DFT results

Formula  Symmetry  Method  Remark  Stabilisation energy of the self-trapped hole relative to the delocalised hole [eV]
schafarzikite-type zinc antimonite  -  r2SCAN  -  0.32
CdZn4Te4S  #44  r2SCAN+rVV10  no self-trapped carrier was found  0.00